With r2SCAN, we obtain for CaC6 (P63/mmc) (spin-orbit: if heavy) a r2SCAN logarithmically averaged phonon energy ħω_log, with the spin-orbit coupling correction if any of 32.2 meV, a clean-limit London penetration depth (r2SCAN, with any spin-orbit correction) of 45 nm, a ξ_clean (r²SCAN, incl. spin-orbit coupling correction, if any) of 43 nm, a relative spread of the superconducting gap over the Fermi surface (r2SCAN, with any SOC correction) of 58 %, a λ⟨ω²⟩ (r2SCAN, with any SOC correction) of 4684 meV² and a defect-free depairing current density jdp of 115 MA/cm².
Calculations on trigonal Ca3C18F2 (#156) with r²SCAN+rVV10 yield a volume per atom of 10.4 Å3/atom.
Calculations on monoclinic Ir3In2Sn2 (#12) with r2SCAN yield an ε2^inter(3 eV) of 11 and an ε2^inter(5 eV) of 9.7.
Calculations on HgBi2 (P-3m1) with r²SCAN+rVV10 yield a ΔHf of 0.06 eV per atom.
Calculations on rhombohedral Na3Tl3SnO8 (#166) with r2SCAN yield a principal EFG component Vzz at the Sn site of 4.04 ×10²¹ V/m² and a η of the EFG at Sn of 0.00.
With HSE06, we obtain for MgGa2GeP4 (I-4) a computed band gap Eg of 1.65 eV.
With r²SCAN+U, we obtain for tetragonal Cu4WO5 (#82) a volume per atom of 14.2 Å3/atom.
With r2SCAN, we obtain for tetragonal HfAu2Zn (#123) a width of the hyperbolic frequency range of 0.00 eV and a mean imaginary part of the interband dielectric function from 800 to 2500 nm of 32.